Sm₂CoGa₈ (P4/mmm); r²SCAN; real dielectric function ε1(633 nm): -5.6; imaginary relative permittivity (2nk) at 633 nm: 31
Li2ZnSn (Fm-3m); r²SCAN; abs. cross section per particle volume (small sphere in water, 400–700 nm): 8.4 μm²/μm³; abs. cross section per particle volume (small sphere in water, 700–1350 nm): 5.1 μm²/μm³